DFT results

## Fe7Hf2 (C2/m)
PBEsol results
volume of the conventional unit cell: 231.7 Å³
number of atoms in the cell: 18

## Ag2NiSn (P4/nmm)
PBEsol results
volume of the conventional unit cell (8 atoms): 129.0 Å³

## TlKC2O6 (R-3)
MACE-MPA-0+D3(BJ) (machine-learned potential) results
volume of the conventional unit cell (hexagonal axes): 423.8 Å³
number of formula units Z: 3
volume per atom: 14.13 Å³

## BiGa2Co4Nb4Sb (I-4)
HSEsol results
volume of the conventional unit cell: 383.5 Å³
number of atoms in the cell: 24

## AlMgBaSi2 (I-4m2)
r2SCAN results
volume of the conventional unit cell: 225.6 Å³
number of atoms in the cell: 10

## HgMg3Te4 (P-43m)
r2SCAN results
volume of the conventional unit cell: 273.2 Å³
number of formula units Z: 1
volume per atom: 34.15 Å³

## Ba2MgO3 (Immm)
SevenNet-0 (machine-learned potential) results
volume of the conventional unit cell: 211.6 Å³
number of formula units Z: 2

## HgCo2Ti (Fm-3m)
PET-OMat-S (machine-learned potential) results
volume of the conventional unit cell: 224.0 Å³
number of formula units Z: 4
volume per atom: 14.00 Å³

## tetragonal scheelite VBiO4
rev-vdW-DF2 results
volume of the conventional unit cell (Z = 4): 308.6 Å³
volume per atom: 12.86 Å³

## Pt2Mo2Ti3Hf (I4mm)
PBEsol results
volume of the conventional unit cell: 254.0 Å³
number of formula units Z: 2

## RuOsTa6 (P4/mmm)
r2SCAN results
volume of the conventional unit cell (Z = 1): 135.2 Å³
volume per atom: 16.91 Å³

## BiSr (Cmcm)
r2SCAN results
volume of the conventional unit cell (Z = 4): 297.7 Å³

## Cu3K2RbP2 (R-3m)
PET-MAD-S 1.6 (machine-learned potential) results
volume of the conventional unit cell (hexagonal axes, 24 atoms): 572.5 Å³

## Sn2AgY (P4/mmm)
r2SCAN results
volume of the conventional unit cell (4 atoms): 93.92 Å³

## Nb2CoGa3 (P63/mmc)
r2SCAN results
volume of the conventional unit cell: 174.7 Å³
number of formula units Z: 2
volume per atom: 14.56 Å³

## HfV2SiC4 (P3m1)
r2SCAN results
volume of the conventional unit cell (8 atoms): 96.76 Å³

## Gd2Y3Sc27O48 (R-3)
r2SCAN results
volume of the conventional unit cell (hexagonal axes, Z = 3): 2974 Å³
volume per atom: 12.39 Å³

## Mn5TiP6O24 (P1)
r2SCAN+U results
volume of the conventional unit cell: 438.1 Å³
number of formula units Z: 1

## V2TaN3 (P31m)
PET-OMAD-S (machine-learned potential) results
volume of the conventional unit cell (Z = 2): 134.2 Å³

## Ga3FeHo8 (P63mc)
PBE results
volume of the conventional unit cell: 593.5 Å³
number of formula units Z: 2

## Ti3Mn2Hg (P4/mmm)
r2SCAN results
volume of the conventional unit cell (Z = 1): 96.36 Å³

## BiTiBO5 (P21/c)
r2SCAN results
volume of the conventional unit cell: 361.6 Å³
number of formula units Z: 4
volume per atom: 11.30 Å³

## Zn4Cu11GeSe16 (R3m)
r2SCAN results
volume of the conventional unit cell (hexagonal axes, Z = 3): 2018 Å³

## Mo7Co (Cmmm)
MACE-MPA-0 (machine-learned potential) results
volume of the conventional unit cell: 242.6 Å³
number of atoms in the cell: 16

## Al2GaN3 (P4/nmm)
PET-OMat-S+D3(BJ) (machine-learned potential) results
volume of the conventional unit cell: 103.8 Å³
number of atoms in the cell: 12

## Pd3MoSi5 (P3m1)
HSE06 results
volume of the conventional unit cell (Z = 1): 143.8 Å³

## In3Lu (Pm-3m)
r2SCAN+SOC results
volume of the conventional unit cell (4 atoms): 94.65 Å³

## Ni2Y (P6/mmm)
r2SCAN results
volume of the conventional unit cell (3 atoms): 51.21 Å³

## Tl2LiBr6 (P-1)
r2SCAN results
volume of the conventional unit cell (Z = 2): 566.5 Å³

## Si27As4 (I-43m)
r2SCANh results
volume of the conventional unit cell: 1271 Å³
number of atoms in the cell: 62
volume per atom: 20.50 Å³

## LaRh3SnB (Cmcm)
r2SCAN results
volume of the conventional unit cell: 444.2 Å³
number of atoms in the cell: 24
volume per atom: 18.51 Å³

## SnGe (F-43m)
PBEsol results
volume of the conventional unit cell: 228.1 Å³
number of formula units Z: 4